{"formula": "KAsSeS", "sg": "Cc", "xc": "r2SCAN+rVV10", "effective mass of holes in the b direction [m_e]": 1.1, "hole effective mass along c [m_e]": 1.3, "mh* (⊥ bc plane) [m_e]": 32}
{"formula": "PrRu4P12", "sg": "Im-3", "xc": "LDA", "atomic volume [Å³/atom]": 15}